Computed values

compound & symmetry & method & result \\
\hline
GaAl$_{3}$As$_{2}$PSb & Cm & LDA & cell volume (16 atoms) 369.9 Å³ \\
Cs$_{2}$MgPuO$_{6}$ & I4/mmm & r2SCAN & conventional cell volume 347.8 Å³; number of formula units Z 2; volume per atom 17.39 Å³ \\
CaMnSiO5 & C2/c & r2SCAN+U & unit cell volume (Z = 4) 347.5 Å³; volume per atom 10.86 Å³ \\
Ga$_{3}$Al$_{5}$O$_{12}$ & C2/m & r2SCAN & conventional cell volume 767.2 Å³; number of atoms in the cell 80; volume per atom 9.590 Å³ \\
Pb$_{2}$SeTe & Pmc2$_{1}$ & MACE-MPA-0 (machine-learned potential) & unit cell volume 269.5 Å³; number of formula units Z 2; volume per atom 33.69 Å³ \\
Sr3V2Se7 & I4/mmm & PBEsol & unit cell volume (Z = 2) 587.1 Å³ \\
CsKCu$_{2}$Cd$_{2}$S$_{4}$ & Cmm2 & LDA+U & volume of the unit cell 469.4 Å³; number of formula units Z 2; volume per atom 23.47 Å³ \\
Ga$_{3}$AlN$_{3}$P & R3m & PBEsol & unit cell volume (hexagonal axes) 315.3 Å³; number of atoms in the cell 24 \\
SrMgZn & P4/nmm & r2SCAN & unit-cell volume (6 atoms) 168.4 Å³ \\
Ba$_{6}$Cr$_{5}$SiO$_{16}$ & R32 & r2SCAN+U & unit cell volume (hexagonal axes, Z = 6) 2438 Å³; volume per atom 14.51 Å³ \\
ZnBe$_{4}$O$_{5}$ & Cmc2$_{1}$ & r2SCAN & conventional cell volume 307.2 Å³; number of atoms in the cell 40 \\
Zn$_{2}$GaSe$_{3}$Br & P1 & r2SCAN+rVV10 & volume of the conventional unit cell (14 atoms) 341.6 Å³; volume per atom 24.40 Å³ \\
LaAu$_{2}$ & P6/mmm & r2SCAN & volume of the unit cell (Z = 1) 72.87 Å³ \\
LiIr$_{2}$SnGe$_{2}$ & P6$_{3}$/mmc & PBEsol & cell volume V (12 atoms) 187.7 Å³ \\
CoCuAl2 & P4/mmm & PET-OMat-S (machine-learned potential) & unit-cell volume 49.76 Å³; number of formula units Z 1 \\
Sr3Zn2Al3 & Cmcm & r2SCAN & unit cell volume 858.2 Å³; number of atoms in the cell 32 \\